Simulation summary

DFT (PBE) predicts that B2 AlPt has a cell volume (Z = 1) of 29.49 Å³.
MACE-MPA-0 (machine-learned potential) gives SnAgCa (#5) a unit cell volume (12 atoms) of 301.6 Å³ and a volume per atom of 25.14 Å³.
r²SCAN+U gives Ni2Nd3Sb3O14 (#5) a volume of the conventional unit cell (44 atoms) of 561.9 Å³ and a volume per atom of 12.77 Å³.
r²SCAN+D4 predicts that C26H16O2 (#14) has a unit cell volume (Z = 2) of 850.2 Å³ and a volume per atom of 9.661 Å³.
DFT (r2SCAN) predicts that Al3NiPt (#156) has a unit cell volume (5 atoms) of 73.84 Å³.
r²SCAN+rVV10 predicts that SnPb31Se32 (#221) has a volume of the conventional unit cell (64 atoms) of 1848 Å³.
hybrid DFT (HSE06) predicts that HgMg3S2Se2 (Pmm2) has a unit cell volume of 201.8 Å³ and a number of formula units Z of 1.
hybrid DFT (HSE06) gives Ga4InAgTe4Se4 (#111) a unit-cell volume (14 atoms) of 407.8 Å³.
vdW-DF3-opt2 gives AgSiSb (#160) a unit cell volume (hexagonal axes) of 255.8 Å³ and a number of atoms in the cell of 9.
rVV10 gives XeN2O4F2 (#2) a cell volume V of 141.1 Å³, a number of formula units Z of 1 and a volume per atom of 15.67 Å³.
DFT (r2SCAN) predicts that Bi3BaO4SeBr (#129) has a conventional cell volume of 416.4 Å³, a number of atoms in the cell of 20 and a volume per atom of 20.82 Å³.
DFT (r2SCAN) predicts that Zn4SbPN6 (#8) has a unit cell volume (24 atoms) of 279.9 Å³.